Computed values

Task: estimate the r2SCAN+rVV10 with HSE06 band edges result for a Br vacancy in tetragonal ThNBr (space group #129) (remark: further charges may be stable).
Answer: number of unpaired electrons (q = +1) 0.00, number of unpaired electrons (q = 0) 1 and number of unpaired electrons (q = -1) 0.00

Q: What does r2SCAN with HSE06 band edges give for O vacancy in BaAl2O4 (space group P6322) (site 2c at 1/3 2/3 0.25) (remark: further charges may be stable; The perfect crystal gains by a distortion that a defect or a carrier set off in another calculation, so it is probably unstable at 0 K, and these numbers are for the undistorted form)?
A: The number of unpaired electrons (q = +2) is 0.00, the number of unpaired electrons (q = +1) is 1 and the number of unpaired electrons (q = 0) is 0.00.

Task: estimate the r2SCAN with HSE06 band edges result for O-site C in β-CaB4O7 (on the 4b lattice site at 0.23, 0.86, 0.66) (remark: further charges may be stable).
Answer: number of unpaired electrons (q = +4) 0.00, number of unpaired electrons (q = +2) 0.00, number of unpaired electrons (q = +1) 1, number of unpaired electrons (q = 0) 0.00, number of unpaired electrons (q = -1) 1 and number of unpaired electrons (q = -2) 0.00

Q: What does r2SCAN+rVV10 with HSE06 band edges give for Cs vacancy in Cs2RbInP2 (space group Ibam) (remark: further charges may be stable)?
A: The number of unpaired electrons (q = 0) is 1 and the number of unpaired electrons (q = -1) is 0.00.

Task: estimate the r2SCAN+rVV10 with HSE06 band edges result for S-site Cl in monoclinic Ba2TiS4 (space group #11) (atomic position 2e: 0.63, 0.25, 0.95) (remark: further charges may be stable).
Answer: number of unpaired electrons (q = +1) 0.00 and number of unpaired electrons (q = 0) 1

Q: What does r2SCAN with HSE06 band edges give for O-site N in monoclinic Pr4Ga2O9 (space group #14) (atomic position 4e: 0.07, 0.75, 0.89)?
A: The number of unpaired electrons (q = +3) is 2, the number of unpaired electrons (q = +2) is 1, the number of unpaired electrons (q = +1) is 0.00, the number of unpaired electrons (q = 0) is 1 and the number of unpaired electrons (q = -1) is 0.00.

Q: What does r2SCAN with HSE06 band edges give for C on Si's site in SiB3 (space group Imma) (site 8i at 0.23 0.25 0.56)?
A: The number of unpaired electrons (q = 0) is 0.00 and the number of unpaired electrons (q = -1) is 1.

Q: What does r2SCAN+rVV10 with HSE06 band edges give for an Ag vacancy in orthorhombic C6H4Ag2N8 (space group #33) (4a (0.15, 0.79, 0.39)) (remark: further charges may be stable)?
A: The number of unpaired electrons (q = 0) is 1 and the number of unpaired electrons (q = -1) is 0.00.

Task: estimate the r2SCAN+rVV10 with HSE06 band edges result for a N vacancy in hexagonal BN (remark: The perfect crystal gains by a distortion that a defect or a carrier set off in another calculation, so it is probably unstable at 0 K, and these numbers are for the undistorted form).
Answer: number of unpaired electrons (q = +1) 0.00, number of unpaired electrons (q = 0) 1 and number of unpaired electrons (q = -1) 0.00

Task: estimate the r2SCAN with HSE06 band edges result for a W vacancy in double perovskite Sr2MgWO6 (space group #87).
Answer: number of unpaired electrons (q = -5) 1 and number of unpaired electrons (q = -6) 0.00

Task: estimate the r2SCAN with HSE06 band edges result for an In vacancy in monoclinic InSbO4 (space group #14).
Answer: number of unpaired electrons (q = +2) 1, number of unpaired electrons (q = +1) 2, number of unpaired electrons (q = 0) 1, number of unpaired electrons (q = -1) 2, number of unpaired electrons (q = -2) 1 and number of unpaired electrons (q = -3) 0.00

Task: estimate the r2SCAN with HSE06 band edges result for a N-on-Ga antisite defect in monoclinic ordered Ga0.125Al0.875N (space group #8).
Answer: number of unpaired electrons (q = +2) 0.00, number of unpaired electrons (q = +1) 1, number of unpaired electrons (q = 0) 0.00, number of unpaired electrons (q = -1) 1, number of unpaired electrons (q = -2) 0.00 and number of unpaired electrons (q = -3) 1

Task: estimate the r2SCAN with HSE06 band edges result for Zn-site Fe in 15R-ZnS (3a (0, 0, 0.27)).
Answer: number of unpaired electrons (q = +1) 5, number of unpaired electrons (q = 0) 4 and number of unpaired electrons (q = -1) 3

Task: estimate the r2SCAN with HSE06 band edges result for O-site Cl in triclinic Nb2MoO8 (space group #1) (1a (1.0, 0.55, 0.0)) (remark: further charges may be stable).
Answer: number of unpaired electrons (q = +1) 0.00 and number of unpaired electrons (q = 0) 1

Q: What does r2SCAN with HSE06 band edges give for N on O's site in ScAlO3 perovskite (space group Pnma) (site 8d at 0.19 0.56 0.69) (remark: further charges may be stable)?
A: The number of unpaired electrons (q = +3) is 0.00, the number of unpaired electrons (q = +1) is 0.00, the number of unpaired electrons (q = 0) is 1 and the number of unpaired electrons (q = -1) is 0.00.

Task: estimate the r2SCAN with HSE06 band edges result for B on Si's site in Si2(CN2)N2 (space group Aea2) (remark: further charges may be stable).
Answer: number of unpaired electrons (q = 0) 1 and number of unpaired electrons (q = -1) 0.00

Q: What does r2SCAN with HSE06 band edges give for As-site Ni in trigonal SrAs2O6 (space group #162)?
A: The number of unpaired electrons (q = +1) is 2, the number of unpaired electrons (q = 0) is 1, the number of unpaired electrons (q = -1) is 0.00, the number of unpaired electrons (q = -2) is 1 and the number of unpaired electrons (q = -3) is 2.

Q: What does r2SCAN with HSE06 band edges give for Al-site Mg in rhombohedral Sr6ScAl(BO3)6 (space group #148) (remark: further charges may be stable)?
A: The number of unpaired electrons (q = 0) is 1 and the number of unpaired electrons (q = -1) is 0.00.

Q: What does r2SCAN with HSE06 band edges give for N vacancy in ZnAl2GeN4 (space group I-42m)?
A: The number of unpaired electrons (q = +3) is 0.00, the number of unpaired electrons (q = +2) is 1, the number of unpaired electrons (q = +1) is 0.00, the number of unpaired electrons (q = 0) is 1 and the number of unpaired electrons (q = -1) is 0.00.

Task: estimate the r2SCAN with HSE06 band edges result for Mg on Al's site in CuHg2AlS4 (space group I-4).
Answer: number of unpaired electrons (q = 0) 1 and number of unpaired electrons (q = -1) 0.00

Q: What does r2SCAN+rVV10 with HSE06 band edges give for La vacancy in La3CuSnSe7 (space group P63)?
A: The number of unpaired electrons (q = -2) is 1 and the number of unpaired electrons (q = -3) is 0.00.

Q: What does r2SCAN with HSE06 band edges give for O-site C in orthorhombic Y2WO6 (space group #19) (4a (0.18, 0.64, 0.82)) (remark: further charges may be stable)?
A: The number of unpaired electrons (q = +4) is 0.00, the number of unpaired electrons (q = +3) is 1, the number of unpaired electrons (q = +2) is 0.00, the number of unpaired electrons (q = 0) is 0.00 and the number of unpaired electrons (q = -2) is 0.00.

Task: estimate the r2SCAN with HSE06 band edges result for a Si-on-In antisite defect in thortveitite-type In2Si2O7 (remark: further charges may be stable).
Answer: number of unpaired electrons (q = +1) 0.00 and number of unpaired electrons (q = 0) 1

Q: What does r2SCAN+rVV10 with HSE06 band edges give for a Cd-on-Cs antisite defect in hexagonal CsCdBr3?
A: The number of unpaired electrons (q = +1) is 0.00, the number of unpaired electrons (q = 0) is 1 and the number of unpaired electrons (q = -1) is 0.00.